DFT results

According to r²SCAN, tetragonal Ti3As (I-4) has an elastic constant (C16) of 2.1 GPa. According to r²SCAN, orthorhombic ZrMnGe2 (Pbam) has an elastic constant (C11) of 186 GPa, an elastic constant (C12) of 7.0 GPa, an elastic constant (C13) of 68.1 GPa, an elastic constant (C22) of 154 GPa, an elastic constant (C23) of 65.5 GPa and an elastic constant (C33) of 249 GPa. According to r2SCAN+rVV10, C12H8Cl3NO2S (P-1) has an elastic constant (C11) of 17.9 GPa, an elastic constant (C12) of 9.7 GPa, an elastic constant (C13) of 7.3 GPa, an elastic constant (C22) of 22.4 GPa, an elastic constant (C23) of 4.2 GPa and an elastic constant (C33) of 21.1 GPa. According to r2SCAN+U, La2ZnCoO6 (R-3) has an elastic constant (C11) of 250 GPa, an elastic constant (C12) of 143 GPa, an elastic constant (C13) of 120 GPa, an elastic constant (C33) of 287 GPa, an elastic constant (C44) of 62.8 GPa and an elastic constant (C14) of 8.0 GPa. At the r²SCAN level, tetragonal Ba5Mg4In (P4/mmm) shows an elastic constant (C11) of 25.9 GPa, an elastic constant (C12) of 14.2 GPa, an elastic constant (C13) of 14.3 GPa, an elastic constant (C33) of 24.4 GPa, an elastic constant (C44) of 18.8 GPa and an elastic constant (C66) of 18.5 GPa. At the r2SCAN+U level, triclinic Mn3Fe2V(PO4)6 (P1) shows an elastic constant (C11) of 237 GPa, an elastic constant (C12) of 111 GPa, an elastic constant (C13) of 97.7 GPa, an elastic constant (C22) of 243 GPa, an elastic constant (C23) of 95.8 GPa and an elastic constant (C33) of 182 GPa. At the r²SCAN level, tetragonal Zr2InGa2 (P4/mbm) shows an elastic constant (C11) of 187 GPa, an elastic constant (C12) of 83.3 GPa, an elastic constant (C13) of 78.3 GPa, an elastic constant (C33) of 178 GPa, an elastic constant (C44) of 102 GPa and an elastic constant (C66) of 75.9 GPa. At the r²SCAN level, tetragonal Ag2MnSiS4 (I-42m) shows an elastic constant (C11) of 79.2 GPa, an elastic constant (C12) of 57.5 GPa, an elastic constant (C13) of 55.4 GPa, an elastic constant (C33) of 85.8 GPa, an elastic constant (C44) of 19.3 GPa and an elastic constant (C66) of 25.9 GPa. At the r2SCAN+rVV10 level, trigonal BiNiTe (P3m1) shows an elastic constant (C11) of 107 GPa, an elastic constant (C12) of 39.3 GPa, an elastic constant (C13) of 33.3 GPa, an elastic constant (C33) of 59.6 GPa, an elastic constant (C44) of 12.8 GPa and an elastic constant (C14) of -6.7 GPa. At the r²SCAN level, monoclinic Mn2FeGaN (C2/m) shows an elastic constant (C11) of 217 GPa, an elastic constant (C12) of 73.2 GPa, an elastic constant (C13) of 83.4 GPa, an elastic constant (C22) of 208 GPa, an elastic constant (C23) of 81.8 GPa and an elastic constant (C33) of 260 GPa. According to r²SCAN, tetragonal La2Cu2In (P4/mbm) has an elastic constant (C11) of 78.8 GPa, an elastic constant (C12) of 51.1 GPa, an elastic constant (C13) of 53.2 GPa, an elastic constant (C33) of 81.2 GPa, an elastic constant (C44) of 30.9 GPa and an elastic constant (C66) of 27.4 GPa. At the r2SCAN+rVV10 level, La6GeSb5 (C2/m) shows an elastic constant (C11) of 91.3 GPa, an elastic constant (C12) of 33.3 GPa, an elastic constant (C13) of 46.3 GPa, an elastic constant (C22) of 92.3 GPa, an elastic constant (C23) of 47.2 GPa and an elastic constant (C33) of 77.9 GPa. According to r²SCAN, tetragonal Zr2NiRuSb2 (I-42d) has an elastic constant (C11) of 249 GPa, an elastic constant (C12) of 88.8 GPa, an elastic constant (C13) of 88.8 GPa, an elastic constant (C33) of 247 GPa, an elastic constant (C44) of 69.6 GPa and an elastic constant (C66) of 69.0 GPa. At the r²SCAN level, TaON (I41md) shows an elastic constant (C11) of 483 GPa, an elastic constant (C12) of 130 GPa, an elastic constant (C13) of 164 GPa, an elastic constant (C33) of 232 GPa, an elastic constant (C44) of 49.8 GPa and an elastic constant (C66) of 67.8 GPa. According to r²SCAN, monoclinic GdPtF7 (P21/c) has an elastic constant (C44) of 52.5 GPa, an elastic constant (C55) of 46.9 GPa, an elastic constant (C66) of 36.4 GPa, an elastic constant (C15) of 23.0 GPa, an elastic constant (C25) of -16.2 GPa and an elastic constant (C35) of 0.0 GPa. According to r2SCAN+rVV10, monoclinic Ba3P2Se8 (P21/c) has an elastic constant (C44) of 16.7 GPa, an elastic constant (C55) of 12.6 GPa, an elastic constant (C66) of 10.8 GPa, an elastic constant (C15) of 0.7 GPa, an elastic constant (C25) of 0.8 GPa and an elastic constant (C35) of 0.7 GPa. According to r²SCAN, monoclinic GdTiO3Cl (C2/m) has an elastic constant (C44) of 34.8 GPa, an elastic constant (C55) of 47.2 GPa, an elastic constant (C66) of 37.3 GPa, an elastic constant (C15) of -22.8 GPa, an elastic constant (C25) of 2.1 GPa and an elastic constant (C35) of -5.0 GPa. According to r²SCAN, monoclinic La2Ni2Ga (C2/c) has an elastic constant (C11) of 102 GPa, an elastic constant (C12) of 61.7 GPa, an elastic constant (C13) of 57.5 GPa, an elastic constant (C22) of 107 GPa, an elastic constant (C23) of 63.6 GPa and an elastic constant (C33) of 116 GPa. According to r2SCAN+rVV10, rhombohedral Sr14Sn3P12 (R3) has an elastic constant (C15) of 0.8 GPa. At the r2SCAN+U and HSE06 level, rhombohedral CaMn2SnO6 (R3) shows an elastic constant (C11) of 287 GPa, an elastic constant (C12) of 138 GPa, an elastic constant (C13) of 88.3 GPa, an elastic constant (C33) of 184 GPa, an elastic constant (C44) of 61.0 GPa and an elastic constant (C14) of 7.9 GPa. At the r²SCAN level, tetragonal LaCu2Ga2 (I4/mmm) shows an elastic constant (C11) of 153 GPa, an elastic constant (C12) of 35.2 GPa, an elastic constant (C13) of 79.8 GPa, an elastic constant (C33) of 120 GPa, an elastic constant (C44) of 58.1 GPa and an elastic constant (C66) of 21.3 GPa. According to r²SCAN, monoclinic HfPd5Pt6 (P2/m) has an elastic constant (C44) of 53.3 GPa, an elastic constant (C55) of 71.8 GPa, an elastic constant (C66) of 73.0 GPa, an elastic constant (C15) of 21.6 GPa, an elastic constant (C25) of -25.3 GPa and an elastic constant (C35) of 13.7 GPa. At the r2SCAN+U level, monoclinic NaFeW2O8 (P2/c) shows an elastic constant (C11) of 138 GPa, an elastic constant (C12) of 60.2 GPa, an elastic constant (C13) of 67.5 GPa, an elastic constant (C22) of 158 GPa, an elastic constant (C23) of 69.7 GPa and an elastic constant (C33) of 236 GPa. At the r2SCAN+rVV10 level, C20H14N4O4 (P-1) shows an elastic constant (C44) of 12.9 GPa, an elastic constant (C55) of 3.2 GPa, an elastic constant (C66) of 5.3 GPa, an elastic constant (C14) of 1.5 GPa, an elastic constant (C15) of -0.8 GPa and an elastic constant (C16) of 0.8 GPa.